crystal	space group	system	theory	upper cut-off frequency enclosing 50% of the integrated spectral thermal conductivity κ(ω) for 100 nm grains [1/cm]	upper cut-off frequency enclosing 90% of the integrated spectral thermal conductivity κ(ω) for 100 nm grains [1/cm]
Sm3MnAlS7 (samarium manganese aluminum sulfide)	P6_3, no. 173	at T = 600 K	DFT-r2SCAN	39	97
MgNiTi2O6 (magnesium nickel titanium oxide)	R3, no. 146	at T = 300 K	r2SCAN+U	111	263
Ag2In2TeS3	C2, no. 5	at T = 300 K	r2SCAN+rVV10	34	90
CaRh2O4 (calcium rhodium oxide)	Pnma, no. 62	at T = 300 K	DFT-r2SCAN	124	264
beta-sodium disulfide	-	at T = 300 K	DFT-r2SCAN	81	151
Y2GeSe4	Fd-3m, no. 227	at T = 300 K	r2SCAN+rVV10	42	128
Cu2MnGeS4	I-42m	at 300 K	DFT-r2SCAN	52	115
Ca2ZnAsN	P21/m	at 600 K	DFT-r2SCAN	64	193
ZnIn2TeS3	P2/m, no. 10	at T = 300 K	r2SCAN+rVV10	44	95
BaTiTeO6	P312, no. 149	at T = 600 K	DFT-r2SCAN	65	247
Ba2VN3 (barium vanadium nitride)	Cmce, no. 64	at T = 300 K	DFT-r2SCAN	76	409
LuWO4 (lutetium tungsten oxide)	P2/c, no. 13	at T = 300 K	r2SCAN+U	79	328
NaTl2CrF6	Fm-3m	at 300 K	r2SCAN+U	38	257
CaAl2Ge2O8	P-3, no. 147	at T = 600 K	DFT-r2SCAN	75	300
SrCuScS3	Cmcm	at 300 K	DFT-r2SCAN	84	197
AgCu2PS4	I-42m, no. 121	at T = 300 K	DFT-r2SCAN	47	99
strontium aluminum niobate	Fm-3m, no. 225	at T = 300 K	DFT-r2SCAN	167	385
molybdenum(VI) oxide	R3c, no. 161	at T = 300 K	DFT-r2SCAN	98	321
L12 TiPd3	-	at T = 600 K	DFT-r2SCAN	105	173
Ca2(AsO4)Cl	Pbcm, no. 57	at T = 300 K	DFT-r2SCAN	80	264
Sr4BiAsO	I4mm, no. 107	at T = 300 K	r2SCAN+rVV10	55	295
Mg2FeTaO6 (magnesium iron tantalum oxide)	R3, no. 146	at T = 300 K	r2SCAN+U	87	251
Ba2Ta6O15(SeO3)2	C2/m, no. 12	at T = 300 K	DFT-r2SCAN	60	307
Ba7Ge(BO3)6	R-3, no. 148	at T = 600 K	DFT-r2SCAN	41	170
AsTeCl	P3m1, no. 156	at T = 300 K	r2SCAN+rVV10	53	135
KLi6BiO6 (potassium lithium bismuth oxide)	R-3m, no. 166	at T = 600 K	DFT-r2SCAN	74	403
Cd3Se2S	Cc, no. 9	at T = 300 K	r2SCAN+rVV10	32	92
CdPtF6 (cadmium platinum fluoride)	R-3, no. 148	at T = 300 K	DFT-r2SCAN	41	108
RbLiHfS3 (rubidium lithium hafnium sulfide)	Cmcm, no. 63	at T = 600 K	DFT-r2SCAN	54	189
BaNbO2N	P4mm, no. 99	at T = 300 K	DFT-r2SCAN	136	360
RhAsS	Pca21	at 600 K	DFT-r2SCAN	99	176
HoPS	Pnma, no. 62	at T = 300 K	DFT-r2SCAN	80	193